Simulation summary

V2RuCoGe2 in Pmn21 by DFT (PBEsol) -> volume of the unit cell 159.7 Å³, number of formula units Z 2, volume per atom 13.31 Å³
monoclinic HfWO₄ in P2₁/c, no. 14 by r2SCAN meta-GGA -> unit cell volume 144.5 Å³, number of formula units Z 2
orthorhombic ScCoGe₃ in Cmmm, no. 65 by r2SCAN meta-GGA -> unit-cell volume 335.0 Å³, number of atoms in the cell 20
rhombohedral In₃Ga₄P₄As₃ in R3m, no. 160 by SevenNet-l3i5 (machine-learned potential) -> unit cell volume (hexagonal axes, Z = 3) 1028 Å³
tetragonal GeSiO₄ in I-4m2, no. 119 by SevenNet-0 (machine-learned potential) -> cell volume V 117.5 Å³, number of formula units Z 2, volume per atom 9.792 Å³
monoclinic Na₂LiYF₆ in P2₁/c, no. 14 by r2SCAN meta-GGA -> unit-cell volume (Z = 2) 255.0 Å³, volume per atom 12.75 Å³
CsSnBrCl₂ perovskite in P4/mmm, no. 123 by DFT (PBE) -> unit cell volume (Z = 1) 186.8 Å³
rhombohedral Ac₂FeGaO₆ in R32, no. 155 by r2SCAN meta-GGA -> unit cell volume (hexagonal axes) 749.4 Å³, number of formula units Z 6, volume per atom 12.49 Å³
orthorhombic Y₂ZrPd₃Al₃ in Amm2, no. 38 by r2SCAN meta-GGA -> unit cell volume (Z = 2) 344.5 Å³
tetragonal Rh₄Pt₅Zn in P4/mmm, no. 123 by DFT (PBEsol) -> volume of the conventional unit cell 142.1 Å³, number of atoms in the cell 10, volume per atom 14.21 Å³
Ti5Pt3Si8 in Pm by r2SCAN meta-GGA -> unit cell volume 235.4 Å³, number of formula units Z 1
orthorhombic Cd₄SSe₃ in Pmn2₁, no. 31 by Stillinger-Weber (force field) -> volume of the unit cell 431.1 Å³, number of formula units Z 2
tetragonal CsO2 in I4/mmm by MACE-MPA-0 (machine-learned potential) -> volume of the conventional unit cell 146.4 Å³, number of atoms in the cell 6, volume per atom 24.40 Å³
hexagonal ZrPdGa in P6₃/mmc, no. 194 by mBEEF -> volume of the conventional unit cell (6 atoms) 100.4 Å³
monoclinic InAsS₄ in P2/m, no. 10 by r2SCAN+rVV10 -> unit cell volume 127.6 Å³, number of atoms in the cell 6
Fe3Al2Si3O12 in Ia-3d by vdW-DF3-opt2 -> conventional cell volume 1536 Å³, number of formula units Z 8, volume per atom 9.600 Å³
Cr2(SO4)3 in R-3 by SCAN -> cell volume V (hexagonal axes, Z = 6) 1255 Å³
tetragonal SnGeSi₁₄ in P-4m2, no. 115 by DFT (PBEsol) -> volume of the unit cell 335.3 Å³, number of atoms in the cell 16, volume per atom 20.96 Å³
cubic Sr₂ZrTiO₆ in Fm-3m, no. 225 by DFT (PBE) -> unit-cell volume 531.9 Å³, number of atoms in the cell 40
orthorhombic LiBaCl₃ in Cmcm, no. 63 by r2SCAN meta-GGA -> cell volume 494.2 Å³, number of formula units Z 4
hexagonal NaCaP in P-62m, no. 189 by PET-OMAD-S+D3(BJ) (machine-learned potential) -> unit cell volume (Z = 3) 188.9 Å³
orthorhombic Ge₂ZrSiO₆ in Amm2, no. 38 by r2SCAN meta-GGA -> volume of the unit cell (Z = 2) 254.8 Å³, volume per atom 12.74 Å³
orthorhombic Cr₃Ni₅ in Cmmm, no. 65 by DFT (PBEsol) (remark: doubtful) -> conventional cell volume (16 atoms) 172.1 Å³, volume per atom 10.76 Å³
NaLa3ZnO6 in R-3c by r2SCANh -> unit cell volume (hexagonal axes, 66 atoms) 910.1 Å³
orthorhombic TiVNi₂Si₂ in Pmn2₁, no. 31 by r2SCAN meta-GGA -> conventional cell volume (Z = 2) 150.0 Å³, volume per atom 12.50 Å³
monoclinic BaZrAl₄Si₂Ge₂ in P2/m, no. 10 by DFT (PBE) -> unit cell volume (10 atoms) 215.4 Å³, volume per atom 21.54 Å³
hexagonal Sc₃AuZn₃Si₂ in P-62m, no. 189 by BEEF-vdW -> cell volume V 156.4 Å³, number of formula units Z 1
AgPb3 in Fm-3m by DFT-LDA -> unit cell volume 416.5 Å³, number of atoms in the cell 16
NaHS in R3m by r2SCAN meta-GGA -> unit cell volume (hexagonal axes, Z = 3) 152.5 Å³
Y2Ge3N4 in Pma2 by r2SCAN meta-GGA -> unit cell volume 540.0 Å³, number of formula units Z 4, volume per atom 15.00 Å³
cubic TiRh₂In in Fm-3m, no. 225 by DFT-LDA -> unit-cell volume (16 atoms) 237.9 Å³, volume per atom 14.87 Å³
monoclinic Mo₃Mn₃IrAu in Pm, no. 6 by DFT (PBE) -> conventional cell volume (8 atoms) 112.5 Å³, volume per atom 14.06 Å³